First-principles data

Crystal	Space group	Theory	Result
yttrium gold silicide (Y2Au5Si3)	Cmc2_1	r²SCAN	average Bader charge of Y 1.79 e; average Bader charge of Au -0.90 e; average Bader charge of Si 0.31 e
Sr2Pt6GaB	R-3m	r²SCAN	average Bader charge of Sr 1.43 e; average Bader charge of Pt -0.63 e; average Bader charge of Ga 0.58 e; average Bader charge of B 0.32 e